DFT results

Compound	Symmetry	Theory	Remark	Result
RuRhGaGe	F-43m	r²SCAN	-	volume of the conventional unit cell (Z = 4) 218.3 Å³; volume per atom 13.64 Å³
RuGaH6	R-3	HSE06	doubtful: it relaxed to a cell whose proportions differ from the given one's by over 8%	volume of the conventional unit cell (hexagonal axes, Z = 3) 198.9 Å³
AgPbSeF	P4/nmm	r²SCAN	-	volume of the conventional unit cell (Z = 2) 162.3 Å³
Sr9Rh2Ag4	P-1	r²SCAN	-	volume of the conventional unit cell 497.2 Å³; number of atoms in the cell 15
Fr2YbF4	I4/mmm	r²SCAN	-	volume of the conventional unit cell (Z = 2) 325.1 Å³; volume per atom 23.22 Å³
VAu5	Amm2	HSE06	doubtful	volume of the conventional unit cell 209.7 Å³; number of atoms in the cell 12
Sr2CuRhO5	Cmc21	r²SCAN+U	-	volume of the conventional unit cell (36 atoms) 466.2 Å³
SiO2	P6322	BLYP	-	volume of the conventional unit cell 200.2 Å³; number of atoms in the cell 12